We ran r2SCAN with HSE06 band edges on an As-on-Y antisite (As_Y) in zircon-type yttrium arsenate [I41/amd] (at the defect's most favorable μ limit) (remark: further charges may be stable) and found that its formation energy with Fermi level at valence band top (charge +2) is -0.24 eV, its formation energy with Fermi level at valence band top (charge +1) is 0.47 eV and its formation energy with Fermi level at valence band top (charge 0) is 1.50 eV.
We ran r2SCAN with HSE06 band edges on a native Ta interstitial (Ta_i) in O9Ta2Te2 [P21/c] (at the defect's most favorable μ limit) and found that its formation energy with Fermi level at valence band top (charge +5) is -8.83 eV, its formation energy with Fermi level at valence band top (charge 0) is 6.02 eV and its formation energy with Fermi level at valence band top (charge -1) is 9.38 eV.
When a Cu-on-Ga antisite (Cu_Ga) in CuGaLa2Se5 [Cmc21] (at the defect's most favorable μ limit) is calculated with r2SCAN+rVV10 with HSE06 band edges (remark: further charges may be stable), the formation energy with Fermi level at valence band top (charge -1) is 1.41 eV and the formation energy with Fermi level at valence band top (charge -2) is 2.17 eV.
When a vacancy on the Pd sublattice (V_Pd) in LaO6PdSb [P312] (reservoirs: phases into which the host would decompose) is calculated with r2SCAN with HSE06 band edges (remark: further charges may be stable), the formation energy with Fermi level at valence band top (charge +2) is 5.09 eV, the formation energy with Fermi level at valence band top (charge +1) is 4.59 eV, the formation energy with Fermi level at valence band top (charge 0) is 5.86 eV, the formation energy with Fermi level at valence band top (charge -1) is 7.48 eV, the formation energy with Fermi level at valence band top (charge -2) is 9.29 eV and the formation energy with Fermi level at valence band top (charge -4) is 13.34 eV.
We ran r2SCAN+rVV10 with HSE06 band edges on a S-on-Te antisite (S_Te) in Ga2S2Te [I41md] (at the defect's most favorable μ limit) (remark: further charges may be stable) and found that its formation energy with Fermi level at valence band top (charge +1) is 0.15 eV and its formation energy with Fermi level at valence band top (charge 0) is 0.27 eV.
We ran r2SCAN with HSE06 band edges on a substitutional S impurity at the N site (S_N) in hafnium(IV) nitride [C2/m] (Wyckoff position 4i (0.15, 0, 0.34), at the chemical potential limit that most favours the defect) (remark: further charges may be stable) and found that its formation energy with Fermi level at valence band top (charge +1) is -0.03 eV and its formation energy with Fermi level at valence band top (charge 0) is 1.85 eV.
When interstitial Se in příbramite (CuSbSe2) [Pnma] (in the growth that favours it most) is calculated with r2SCAN+rVV10 with HSE06 band edges, the formation energy with Fermi level at valence band top (charge +2) is 1.59 eV, the formation energy with Fermi level at valence band top (charge +1) is 1.36 eV, the formation energy with Fermi level at valence band top (charge 0) is 1.75 eV, the formation energy with Fermi level at valence band top (charge -1) is 3.32 eV and the formation energy with Fermi level at valence band top (charge -2) is 3.66 eV.
We ran r2SCAN with HSE06 band edges on the H interstitial (H_i) in Ag2ErSe4Tb [Cmm2] (at the defect's most favorable μ limit) (remark: further charges may be stable) and found that its formation energy with Fermi level at valence band top (charge +1) is 1.06 eV and its formation energy with Fermi level at valence band top (charge -1) is 3.17 eV.
When a vacancy on the Al sublattice (V_Al) in rhombohedral aluminium carbide [R-3m] (6c position, (x, y, z) = (0, 0, 0.29), growth chemical potentials minimizing the defect's E_form) is calculated with r2SCAN with HSE06 band edges, the formation energy with Fermi level at valence band top (charge -2) is 5.37 eV and the formation energy with Fermi level at valence band top (charge -3) is 7.04 eV.
We ran r2SCAN with HSE06 band edges on a vacancy on the O sublattice (V_O) in double perovskite calcium orthotellurate (4e (0.17, 0.18, 0.45), under optimal growth conditions for forming this defect) (remark: further charges may be stable) and found that its formation energy with Fermi level at valence band top (charge +2) is -3.19 eV, its formation energy with Fermi level at valence band top (charge +1) is -0.69 eV and its formation energy with Fermi level at valence band top (charge 0) is 1.69 eV.
When interstitial S in AgZnPS4 [Pna21] (in the growth that favours it most) is calculated with r2SCAN with HSE06 band edges, the formation energy with Fermi level at valence band top (charge +2) is 0.58 eV, the formation energy with Fermi level at valence band top (charge 0) is 1.54 eV and the formation energy with Fermi level at valence band top (charge -2) is 6.78 eV.
When a substitutional Y impurity at the Ba site (Y_Ba) in AuBaLaSe2Te [Cmcm] (at the defect's most favorable μ limit) is calculated with r2SCAN+rVV10 with HSE06 band edges, the formation energy with Fermi level at valence band top (charge +1) is 0.68 eV, the formation energy with Fermi level at valence band top (charge 0) is 2.12 eV and the formation energy with Fermi level at valence band top (charge -1) is 3.05 eV.
We ran r2SCAN+rVV10 with HSE06 band edges on a vacancy on the Se sublattice (V_Se) in Rb2Se2 [P-62m] (2e (0, 0, 0.3), under optimal growth conditions for forming this defect) and found that its formation energy with Fermi level at valence band top (charge 0) is 0.30 eV.
When a native O interstitial (O_i) in Mg2OSe [Pmmn] (at the defect's most favorable μ limit) is calculated with r2SCAN with HSE06 band edges (remark: further charges may be stable), the formation energy with Fermi level at valence band top (charge 0) is 2.06 eV, the formation energy with Fermi level at valence band top (charge -1) is 4.74 eV and the formation energy with Fermi level at valence band top (charge -2) is 6.66 eV.
When an Y-on-Sc antisite (Y_Sc) in Rb2ScTe4Y [P2/m] (at the defect's most favorable μ limit) is calculated with r2SCAN+rVV10 with HSE06 band edges, the formation energy with Fermi level at valence band top (charge 0) is -0.02 eV.
We ran r2SCAN with HSE06 band edges on a substitutional F impurity at the O site (F_O) in Bi2CaHfO6 [R3] (9b lattice site, (x, y, z) = (0.03, 0.75, 0.61), growth limit where this defect forms most easily) (remark: further charges may be stable) and found that its formation energy with Fermi level at valence band top (charge +1) is -1.85 eV.
We ran r2SCAN with HSE06 band edges on Br on S's site in K2ZnSb(SH)S3 [P-1] (site 2i at 0.01 0.8 0.29, in equilibrium with the phases into which the crystal would decompose) and found that its formation energy with Fermi level at valence band top (charge +1) is -0.15 eV, its formation energy with Fermi level at valence band top (charge 0) is 1.83 eV and its formation energy with Fermi level at valence band top (charge -1) is 4.17 eV.
We ran r2SCAN with HSE06 band edges on a substitutional Fe impurity at the Zn site (Fe_Zn) in stannite copper zinc silicon sulfide [I-42m] (at the defect's most favorable μ limit) (remark: further charges may be stable) and found that its formation energy with Fermi level at valence band top (charge +1) is -0.37 eV, its formation energy with Fermi level at valence band top (charge 0) is -0.08 eV and its formation energy with Fermi level at valence band top (charge -1) is 1.96 eV.
We ran r2SCAN with HSE06 band edges on a substitutional Li impurity at the Zn site (Li_Zn) in K2Zn(H2P2O7)2·2H2O [P-1] (at the defect's most favorable μ limit) and found that its formation energy with Fermi level at valence band top (charge +1) is 1.43 eV, its formation energy with Fermi level at valence band top (charge 0) is 1.68 eV and its formation energy with Fermi level at valence band top (charge -1) is 3.90 eV.
We ran r2SCAN with HSE06 band edges on a substitutional Li impurity at the Zn site (Li_Zn) in Mg2P2Zn [P3m1] (at the defect's most favorable μ limit) and found that its formation energy with Fermi level at valence band top (charge 0) is 1.08 eV and its formation energy with Fermi level at valence band top (charge -1) is 1.09 eV.
When a Te-on-Ga antisite (Te_Ga) in defect chalcopyrite zinc gallium telluride [I-4] (2c position, (x, y, z) = (0, 0.5, 0.25), growth chemical potentials minimizing the defect's E_form) is calculated with r2SCAN+rVV10 with HSE06 band edges, the formation energy with Fermi level at valence band top (charge +1) is 0.87 eV, the formation energy with Fermi level at valence band top (charge 0) is 1.46 eV, the formation energy with Fermi level at valence band top (charge -1) is 2.49 eV, the formation energy with Fermi level at valence band top (charge -2) is 4.04 eV and the formation energy with Fermi level at valence band top (charge -3) is 5.78 eV.
We ran r2SCAN with HSE06 band edges on the H interstitial (H_i) in CdMgO2 [R3m] (at the defect's most favorable μ limit) and found that its formation energy with Fermi level at valence band top (charge +1) is -1.27 eV and its formation energy with Fermi level at valence band top (charge 0) is 0.84 eV.
We ran r2SCAN+rVV10 with HSE06 band edges on a substitutional N impurity at the O site (N_O) in barium hydroxide iodide [Pnma] (at the defect's most favorable μ limit) and found that its formation energy with Fermi level at valence band top (charge +1) is 1.64 eV, its formation energy with Fermi level at valence band top (charge 0) is 3.23 eV and its formation energy with Fermi level at valence band top (charge -1) is 5.96 eV.
When a Cd-on-In antisite (Cd_In) in AgCdInS3 [Cm] (at the defect's most favorable μ limit) is calculated with r2SCAN+rVV10 with HSE06 band edges (remark: further charges may be stable), the formation energy with Fermi level at valence band top (charge +1) is 1.57 eV and the formation energy with Fermi level at valence band top (charge -1) is 0.98 eV.
When S on O's site in xenotime YPO4 [I41/amd] (in the growth that favours it most) is calculated with r2SCAN with HSE06 band edges (remark: further charges may be stable), the formation energy with Fermi level at valence band top (charge -2) is 14.34 eV.
We ran r2SCAN+rVV10 with HSE06 band edges on the Li interstitial (Li_i) in antifluorite potassium hexachloroplatinate(IV) (reservoirs: phases into which the host would decompose) (remark: further charges may be stable) and found that its formation energy with Fermi level at valence band top (charge +1) is -1.21 eV and its formation energy with Fermi level at valence band top (charge 0) is 0.93 eV.
We ran r2SCAN+rVV10 with HSE06 band edges on Mg on Bi's site in BiO(IO3) [Pca21] (in equilibrium with the phases into which the crystal would decompose) and found that its formation energy with Fermi level at valence band top (charge -1) is 3.14 eV.
We ran r2SCAN with HSE06 band edges on a substitutional F impurity at the S site (F_S) in rock-salt calcium sulphide (at the defect's most favorable μ limit) and found that its formation energy with Fermi level at valence band top (charge +1) is -2.12 eV and its formation energy with Fermi level at valence band top (charge 0) is 1.25 eV.
When a vacancy on the Sr sublattice (V_Sr) in AlSr2Te5Y [Cmc21] (4a (0, 0.12, 0), allowed μi giving the lowest defect ΔHf) is calculated with r2SCAN+rVV10 with HSE06 band edges (remark: further charges may be stable), the formation energy with Fermi level at valence band top (charge +2) is 1.57 eV, the formation energy with Fermi level at valence band top (charge 0) is 1.92 eV, the formation energy with Fermi level at valence band top (charge -1) is 2.16 eV and the formation energy with Fermi level at valence band top (charge -2) is 2.79 eV.
When a vacancy on the Sr sublattice (V_Sr) in MgO6Sr2Te [C2/m] (at the defect's most favorable μ limit) is calculated with r2SCAN with HSE06 band edges, the formation energy with Fermi level at valence band top (charge +1) is 3.77 eV, the formation energy with Fermi level at valence band top (charge -1) is 4.54 eV and the formation energy with Fermi level at valence band top (charge -2) is 5.89 eV.
When Sb on Sn's site in SnB2O3F2 [P31m] (in the growth that favours it most) is calculated with r2SCAN+rVV10 with HSE06 band edges (remark: further charges may be stable), the formation energy with Fermi level at valence band top (charge +1) is -1.81 eV, the formation energy with Fermi level at valence band top (charge 0) is 1.69 eV, the formation energy with Fermi level at valence band top (charge -1) is 6.02 eV, the formation energy with Fermi level at valence band top (charge -2) is 10.31 eV and the formation energy with Fermi level at valence band top (charge -3) is 14.60 eV.
We ran r2SCAN with HSE06 band edges on a Na-on-Ba antisite (Na_Ba) in Ba4NaO12Sb3 [Im-3m] (at the defect's most favorable μ limit) (remark: further charges may be stable) and found that its formation energy with Fermi level at valence band top (charge +1) is 2.57 eV, its formation energy with Fermi level at valence band top (charge 0) is 2.26 eV and its formation energy with Fermi level at valence band top (charge -1) is 3.06 eV.